At the PET-OMat-S (machine-learned potential) level, rhombohedral ZnV₃Zr₂ [R-3m, No. 166] shows a volume of the unit cell (hexagonal axes) of 299.8 Å³ and a number of formula units Z of 3.

At the r²SCAN level, Sr2PdZn [R3m] shows a volume of the unit cell (hexagonal axes, Z = 3) of 400.7 Å³.

According to LDA, hexagonal Al₂NI [P-6m2, No. 187] has a volume of the unit cell (8 atoms) of 159.4 Å³.

At the rev-vdW-DF2 level, rhombohedral LuOCl [R-3m, No. 166] shows a volume of the unit cell (hexagonal axes, 18 atoms) of 330.5 Å³.